- Cs2MgCl4 in I4/mmm: r2SCAN+U, scaled to measurement Mn²⁺ emission energy (r2SCAN+U) 2.08 eV
- ZnSBr2 in C2: r2SCAN+U, scaled to measurement Mn²⁺ emission energy (r2SCAN+U) 2.42 eV
- SrCaW2O8 in I-4: r2SCAN+U, scaled to measurement Mn²⁺ emission energy (r2SCAN+U) 2.24 eV
- SrLaMgSbO6 in P21: r2SCAN+U, scaled to measurement Mn²⁺ emission energy (r2SCAN+U) 1.87 eV